| crystal | space group | method | result |
|---|---|---|---|
| Se3S2 | Cc | r2SCAN and r2SCAN+rVV10 | ε<sub>∞</sub> 5.32; ε<sub>ion</sub> 0.37; refraction index 2.31; birefringence 0.555; reflectance in the transparent region below the gap 0.156; electronic polarisability 22.9 Å³ per formula unit |
| barium copper oxide (BaCu<sub>2</sub>O<sub>2</sub>) | #141 | r²SCAN | ε<sub>∞</sub> 5.54; ε<sub>ion</sub> 9.15; refraction index 2.35; birefringence 0.034; reflectance in the transparent region below the gap 0.163; electronic polarisability 11.8 Å³ per formula unit |
| copper manganese gallium sulfide (CuMnGaS<sub>3</sub>) | #8 | HSE06 | ε<sub>∞</sub> 5.94; refraction index 2.44; birefringence 0.038; reflectance in the transparent region below the gap 0.175; electronic polarisability 17.4 Å³ per formula unit |
| silver chromium hafnium sulfide (AgCrHfS<sub>4</sub>) | #8 | HSE06 | ε<sub>∞</sub> 7.73; refraction index 2.78; birefringence 0.402; reflectance in the transparent region below the gap 0.222; electronic polarisability 23.4 Å³ per formula unit |
| IrSiS | P21 | HSE06 | ε<sub>∞</sub> 12.8; refraction index 3.58; birefringence 0.075; reflectance in the transparent region below the gap 0.317; electronic polarisability 9.02 Å³ per formula unit |
| La<sub>2</sub>O<sub>2</sub>Se | #139 | HSE06 | ε<sub>∞</sub> 5.30; refraction index 2.30; birefringence 0.137; reflectance in the transparent region below the gap 0.155; electronic polarisability 14.5 Å³ per formula unit |
| Sc2CrVO6 | R3 | PBEsol+U | ε<sub>∞</sub> 5.91; ε<sub>ion</sub> 11.2; refraction index 2.43; birefringence 0.052; reflectance in the transparent region below the gap 0.174; electronic polarisability 15.7 Å³ per formula unit |
| Co<sub>2</sub>Te<sub>3</sub>O<sub>8</sub> | #15 | PBEsol+U, on the structure from r2SCAN+U | ε<sub>∞</sub> 4.69 |